With HSE, we obtain for FeSi4As3P (P1) a unit-cell volume (Z = 1) of 154.9 Å³ and a volume per atom of 17.21 Å³.